First-principles data

orthorhombic Cr2IrB2 (Cmmm) by DFT-r2SCAN → cell volume V 100.4 Å³, number of formula units Z 2
rhombohedral Ta2W4Nb (R-3m) by DFT-r2SCAN → unit cell volume (hexagonal axes) 349.4 Å³, number of formula units Z 3